Calculated properties

At the PBEsol+DMFT at 600 K with a fixed double counting level, CaCoH3 [Pm-3m] (double counting: fixed, kelvin: 600) shows a magnetic ions' share of the states at the poorer edge of the gap by DMFT, taken as 0 if there is no gap or a wide band sets it of 0.0 % and a mean lasting moment of the Co atoms by DMFT of 0.7 μB. According to PBEsol+DMFT at 600 K with a fixed double counting, Ru4Co3CuO12 [#204] (double counting: fixed, kelvin: 600) has a magnetic ions' share of the states at the poorer edge of the gap by DMFT, taken as 0 if there is no gap or a wide band sets it of 0.0 %. At the PBEsol+DMFT at 600 K with U = 7.5 eV level, CoTlCl3 [#194] (u: 7.5, double counting: following, kelvin: 600) shows a magnetic ions' share of the states at the poorer edge of the gap by DMFT, taken as 0 if there is no gap or a wide band sets it of 90 %. At the PBEsol+DMFT at 600 K level, Fe2NiF6 [#12] (double counting: following, kelvin: 600) shows a magnetic ions' share of the states at the poorer edge of the gap by DMFT, taken as 0 if there is no gap or a wide band sets it of 88 %. According to PBEsol+DMFT at 600 K with a fixed double counting, Gd2MnFeC4 [Pm] (double counting: fixed, kelvin: 600) has a magnetic ions' share of the states at the poorer edge of the gap by DMFT, taken as 0 if there is no gap or a wide band sets it of 0.0 %. At the PBEsol+DMFT at 600 K with U = 6.3 eV level, CrCs2Se2 [#72] (u: 6.3, double counting: following, kelvin: 600) shows a magnetic ions' share of the states at the poorer edge of the gap by DMFT, taken as 0 if there is no gap or a wide band sets it of 0.0 %. At the PBEsol+DMFT at 600 K level, rutile VO2 [#136] (double counting: following, kelvin: 600) shows a magnetic ions' share of the states at the poorer edge of the gap by DMFT, taken as 0 if there is no gap or a wide band sets it of 0.0 %. At the PBEsol+DMFT at 600 K with a fixed double counting level, Zn3Co2Ca [#191] (double counting: fixed, kelvin: 600) shows a magnetic ions' share of the states at the poorer edge of the gap by DMFT, taken as 0 if there is no gap or a wide band sets it of 0.0 %. At the PBEsol+DMFT at 600 K level, AlCrO3 [R32] (double counting: following, kelvin: 600) shows a magnetic ions' share of the states at the poorer edge of the gap by DMFT, taken as 0 if there is no gap or a wide band sets it of 81 %. At the PBEsol+DMFT at 600 K level, Ni2La2NaN3 [#139] (double counting: following, kelvin: 600) shows a magnetic ions' share of the states at the poorer edge of the gap by DMFT, taken as 0 if there is no gap or a wide band sets it of 0.0 %. According to PBEsol+DMFT at 600 K with a fixed double counting, Co5Li [#12] (double counting: fixed, kelvin: 600) has a magnetic ions' share of the states at the poorer edge of the gap by DMFT, taken as 0 if there is no gap or a wide band sets it of 0.0 %. At the PBEsol+DMFT at 600 K level, Na3ZnMnO5 [P1] (double counting: following, kelvin: 600) shows a magnetic ions' share of the states at the poorer edge of the gap by DMFT, taken as 0 if there is no gap or a wide band sets it of 44 %.